Computed values

Formula, Symmetry, Case, Method, Result
V6RhPd, Pm-3, "neutral Rh vacancy, 32-atom cell", HISS, D(E) averaged from about 0.4 eV below to about 0.4 eV above E_F 0.745 states/eV per atom
PbFCl-type PrOCl, P4/nmm, (001) surface, r²SCAN+rVV10, surface energy 0.42 J m-2